[MACE-MPA-0 (machine-learned potential)] rhombohedral TiBaO3: energy relative to the Amm2 structure = -0.91 meV/atom